| Crystal | Space group | System | Theory | Remark | Calculated VBM–CBM gap [eV] | observed |
|---|---|---|---|---|---|---|
| MgCdMn2Te4 | R3m | - | HSE06 | not the ground state | 1.90 | - |
| H4 Li4 O3 S1 | No. 6 | - | r²SCAN | - | 4.32 | - |
| Au2 Ba1 S3 Se1 Si1 | No. 1 | P1 order with 50% unlike pairs | HSE06 | - | 1.91 | - |
| Ag1 Ba2 C1 | No. 2 | - | r²SCAN | - | 0.00 | - |
| pyrochlore Bi<sub>2</sub>Pt<sub>2</sub>O<sub>7</sub> | - | - | r2SCANh | - | 1.84 | - |
| Ag1 Na2 O2 Rb1 | No. 58 | - | HSE06 | - | 3.18 | - |
| In2 Mo15 Se19 | No. 167 | - | r²SCAN | - | 0.00 | band gap = 0 eV (rhombohedral In2 Mo15 Se19 type, a metal, no gap) |
| 1T''-NbTe<sub>2</sub> | - | - | HSE06+D3(BJ) | - | 0.00 | band gap = 0 eV (a metal, no gap) |
| Fe2 Si2 U1 | No. 139 | +2.25% biaxial strain in the (001) plane | LDA | - | 0.00 | unstrained Fe2 Si2 U1 (ThCr2Si2 type, I4/mmm): band gap = 0 eV (a metal, no gap) |
| YbCuAs2 | P4/nmm | (100) surface, 9.7 Å film | HSEsol | - | 0.00 | - |
| La1 Nb3 O9 | No. 12 | - | GW (G₀W₀@r2SCAN) | - | 3.38 | La1 Nb3 O9 (perovskite): band gap = 3.22 eV |
| HfGe4S6 | P-1 | - | HSE06 | - | 1.90 | - |
| Pb1 S1 Se3 Sr3 | No. 221 | - | DD-RSH-CAM with spin-orbit coupling | - | 0.78 | - |
| C<sub>8</sub>H<sub>8</sub>AgF<sub>3</sub>N<sub>4</sub>O<sub>3</sub>S | No. 2 | - | HSE06 | - | 3.68 | - |
| Br1 Er1 Mo1 O4 | No. 2 | - | HSE06 | 4f levels left out | 2.99 | - |
| Co1 La2 O6 Pd1 | No. 148 | - | r2SCAN+U | - | 1.53 | - |
| Ca(SCN)2 | C2/c | - | HSE06 | - | 4.59 | - |
| Ba4Ni | Pm-3m | - | r²SCAN | - | 0.00 | - |
| ordered HgTe<sub>0.8</sub>S<sub>0.2</sub> | No. 160 | - | HSE06 | - | 0.00 | - |
| As1 Ge2 P3 Zn2 | No. 5 | - | G0W0 with spin-orbit coupling | - | 1.86 | - |
| Bi1 Cu1 In2 | No. 160 | - | r²SCAN | - | 0.00 | - |
| B6 K1 | No. 221 | - | LAK | - | 0.00 | - |
| B2 F8 Pb1 | No. 12 | - | HSE06 | - | 7.54 | - |
| Br4 O4 Pb4 Si1 | No. 14 | - | HSE06 | - | 4.04 | - |
| ordered Rb<sub>0.75</sub>Li<sub>0.25</sub>Br | No. 129 | - | HSE06 | - | 4.82 | - |
| Y3H3I2ClBr3 | Cm | - | HISS+SOC | - | 4.67 | - |
| C5H7NO5S | P21/c | - | HSE06 | - | 6.10 | - |
| Co24 Ni5 | No. 217 | - | r²SCAN | - | 0.00 | - |
| Cs1 Gd1 Te3 Zn1 | No. 63 | - | B3LYP | - | 2.65 | band gap = 2.12 eV (orthorhombic, approximate) |
| hexagonal Ga<sub>2</sub>S<sub>3</sub> | - | - | HSE06 | - | 2.93 | Ga2S3 (α): optical gap = 3.42 eV (77 K) |
| Al1 F6 In1 Sn1 | No. 8 | - | HSE06 | - | 4.41 | - |
| Li4 Pu1 Sc3 Se8 | No. 166 | - | HSE06 | - | 1.55 | - |